Calculated properties

rocksalt MnO (space group #225)
functional: PBE0
cell volume: 86.88 Å³
number of atoms in the cell: 8
volume per atom: 10.86 Å³

NiSi (space group #216)
functional: DFT (PBE)
cell volume: 136.6 Å³
number of formula units Z: 4

Cd8TeSe4S3 (space group #8)
functional: HSE06 hybrid DFT
cell volume: 908.9 Å³
number of atoms in the cell: 32
volume per atom: 28.40 Å³

Fe3Al2Si4 (space group #63)
functional: MS2
cell volume: 439.2 Å³
number of formula units Z: 4
volume per atom: 12.20 Å³

BC8 Ge
functional: PET-OMat-S (machine-learned potential)
cell volume: 348.8 Å³
number of atoms in the cell: 16

SrMoN2 (space group P63/mmc)
functional: r2SCAN meta-GGA
cell volume: 98.64 Å³
number of atoms in the cell: 8
volume per atom: 12.33 Å³

CuAuCrO5 (space group P-1)
functional: r2SCAN+U
cell volume: 854.4 Å³
number of formula units Z: 8
volume per atom: 13.35 Å³

La5NS4 (space group #166)
functional: PET-OMat-S (machine-learned potential)
cell volume (hexagonal axes, Z = 3): 716.8 Å³

GaAlN2O8 (space group #5)
functional: SevenNet-l3i5 (machine-learned potential)
cell volume: 270.3 Å³
number of formula units Z: 2
volume per atom: 11.26 Å³

La2GeCN4F2 (space group C2/m)
functional: DFT (PBEsol)
cell volume: 286.6 Å³
number of formula units Z: 2
volume per atom: 14.33 Å³

MgCd7Se8 (space group #216)
functional: r2SCAN+rVV10
cell volume: 1797 Å³
number of atoms in the cell: 64

Ti4S7Te (space group #160)
functional: PET-MAD-S 1.6 (machine-learned potential)
cell volume (hexagonal axes): 744.5 Å³
number of formula units Z: 3

Ag
functional: DFT (PBEsol)
cell volume: 66.66 Å³
number of atoms in the cell: 4
volume per atom: 16.66 Å³

Nb3CoB4 (space group #71)
functional: DFT (PBE)
cell volume (Z = 2): 180.8 Å³

Sr2Ta2Ir4Ga (space group #12)
functional: DFT (PBE)
cell volume: 400.4 Å³
number of atoms in the cell: 18

CaIrCuSi2 (space group #119)
functional: r2SCAN meta-GGA
cell volume (10 atoms): 164.0 Å³

MgSnO2 (space group #187)
functional: MACE-MPA-0 (machine-learned potential)
cell volume (4 atoms): 61.93 Å³

GaIn2BP4 (space group #6)
functional: DFT-LDA
cell volume: 156.0 Å³
number of atoms in the cell: 8
volume per atom: 19.49 Å³

LiBe4P3 (space group #166)
functional: HSE06 hybrid DFT
cell volume (hexagonal axes, 24 atoms): 317.3 Å³

YCuOSe (space group R3m)
functional: MACE-MPA-0 (machine-learned potential)
cell volume (hexagonal axes): 219.2 Å³
number of atoms in the cell: 12

ThOSe (space group #129)
functional: r2SCAN meta-GGA
cell volume (6 atoms): 115.3 Å³

Ca3Ga4Si2 (space group #12)
functional: r2SCAN meta-GGA
cell volume: 394.7 Å³
number of atoms in the cell: 18

Mg2Pt4AlGa3 (space group #5)
functional: DFT (PBEsol)
cell volume: 662.1 Å³
number of formula units Z: 4

Zn2CdTe3 (space group Cmc21)
functional: Stillinger-Weber (force field)
cell volume: 723.5 Å³
number of formula units Z: 4

Ta2N3 (space group #194)
functional: r2SCAN meta-GGA
cell volume: 127.2 Å³
number of atoms in the cell: 10

SrGaSn (space group #194)
functional: r2SCAN+rVV10
cell volume: 336.1 Å³
number of atoms in the cell: 12

Ga4SbAs3 (space group P-43m)
functional: r2SCAN+rVV10
cell volume (8 atoms): 191.8 Å³

Mg2SiO4 (space group I-42d)
functional: r2SCAN+D3(BJ)-ATM
cell volume: 304.2 Å³
number of formula units Z: 4
volume per atom: 10.86 Å³

CuGaTe2 (space group #141)
functional: DFT (PBEsol)
cell volume (16 atoms): 349.9 Å³

rock-salt BaS (space group Fm-3m)
functional: rSCAN
cell volume (8 atoms): 264.0 Å³

Ba3ScBi3 (space group C2/m)
functional: r2SCANh
cell volume: 1226 Å³
number of formula units Z: 4

CuPt4S8 (space group #166)
functional: r2SCAN meta-GGA
cell volume (hexagonal axes, 39 atoms): 744.1 Å³
volume per atom: 19.08 Å³